DFT results

When CoPd2 (Cmcm) is calculated with LDA (remark: another spin order may be lower), the net moment is 2.56 μB per formula unit.

When CsRh4Pd4Zn2As4 (P4/mmm) is calculated with optB86b-vdW, the magnetic moment per formula unit is 0.00 μB.

We ran r²SCAN+D4 on HfO8Te2Zr (P2_1) and found that its total spin moment is 0.00 μB/formula unit.

We ran r²SCAN on Mg19P2N10Te (P63/mmc) and found that its magnetic moment is 0.00 μB per formula unit.

We ran r²SCAN on Mn3Al4Ge2 (Immm) and found that its magnetic moment per formula unit is 0.00 μB.

We ran r²SCAN on Ni5Pd3 (Cmmm) (remark: another spin order may be lower) and found that its total spin moment is 4.93 μB per formula unit.

When F6LuY (P-3) is calculated with r²SCAN, the magnetic moment per formula unit is 0.00 μB.

When Br4CrRb2 (I4/mmm) is calculated with r²SCAN+U, the magnetic moment per formula unit is 0.00 μB.

We ran rVV10 on Mg2MnI6 (C2/m) (remark: another spin order may be lower) and found that its net magnetic moment is 5.00 μB/formula unit.

We ran r²SCAN on Ga3Lu3NiPd2 (P-62m) and found that its magnetic moment is 0.00 μB per formula unit.

When β-nickel(II) oxalate is calculated with r²SCAN+U, the magnetic moment is 0.00 μB/formula unit.

We ran r²SCAN+rVV10 on Sb5Zn6 (R-3c) and found that its magnetic moment is 0.00 μB per formula unit.

When Ca2FeGaO6 (P21/c) is calculated with r²SCAN+rVV10, the total spin moment is 0.00 μB per formula unit.

We ran WC on Co3Fe (P-6m2) and found that its total magnetic moment is 7.39 μB per formula unit.

We ran r²SCAN+rVV10 on thallium tantalum selenide (I-43m) and found that its total spin moment is 0.00 μB per formula unit.

When H3NiO7SY (Pnma) is calculated with r²SCAN+U, the total spin moment is 0.00 μB per formula unit.

We ran r²SCAN0 on AlF6Lu (Fm-3m) and found that its magnetic moment is 0.00 μB/formula unit.

When CoNi2Pt (F222) is calculated with HSE06 (remark: another spin order may be lower), the magnetic moment is 4.56 μB per formula unit.

When Br6K2Ni (P-3m1) is calculated with r²SCAN+rVV10, the net moment is 0.00 μB per formula unit.

When Ag2Se3Sn (Cmc2_1) is calculated with r²SCAN+rVV10, the net magnetic moment is 0.00 μB per formula unit.

When hexagonal magnesium boron nitride is calculated with r²SCAN, the net magnetic moment per formula unit is 0.00 μB.

We ran LDA on CsCl-type iron monoaluminide (remark: other calculations of this phase find no net moment) and found that its magnetic moment per formula unit is 0.69 μB.

When CsErS2 (R-3m) is calculated with HISS (remark: other calculations of this phase find no net moment), the net magnetic moment per formula unit is 3.0 μB.

When LuPt2 (P63/mmc) is calculated with PBE, the magnetic moment is 0.00 μB per formula unit.

When BaMg2P2 (I4/mmm) is calculated with HSEsol, the total magnetic moment per formula unit is 0.00 μB.

We ran r²SCAN on AgCoMoSiVZn (P1) (remark: the magnetic order is undecided) and found that its magnetic moment is 0.00 μB/formula unit.

When Au2Mn6Sn (I4/mmm) is calculated with r²SCAN, the net magnetic moment is 0.00 μB per formula unit.

We ran r²SCAN on Al2Sc3Zr (P4/mmm) and found that its magnetic moment per formula unit is 0.00 μB.

When Ba2NdAlO5 (P21) is calculated with HSE06 (remark: 4f moments left out), the magnetic moment is 0.00 μB per formula unit.

When GaBF4 (Pnma) is calculated with r²SCAN, the net moment per formula unit is 0.00 μB.

We ran r²SCAN+U on CsTl2NpBr6 (P21/c) and found that its total magnetic moment is 4.0 μB/formula unit.

When In4Mg4Sn (I4/mmm) is calculated with r²SCAN, the net moment is 0.00 μB per formula unit.